Calculated properties

| compound | space group | functional | result |
|---|---|---|---|
| RbGe$_4$Nb$_{16}$Te$_{16}$ | Pm, monoclinic | r2SCAN+rVV10 | unit-cell volume (37 atoms) 1016 Å³; volume per atom 27.47 Å³ |
| RbTlIn$_2$Cl$_4$ | P2/m, monoclinic | LDA | unit-cell volume 243.7 Å³; number of formula units Z 1 |